Compound  Space group  Method  Result
ScBeSi  I41md  r2SCAN meta-GGA  conventional cell volume 181.7 Å³; number of atoms in the cell 12; volume per atom 15.14 Å³
CsSbSe$_{2}$  P2$_{1}$/c  PBE+D3  cell volume V (16 atoms) 562.4 Å³